Computed values

AM05 run on Pd₂NpSi₂ (I4/mmm, No. 139) (remark: not the ground state) finished: density of states within about 0.2 eV of the Fermi level = 2.086 states/eV per atom, spin polarisation near the Fermi level = 66.65 %, largest spin moment on one atom = 3.501 μB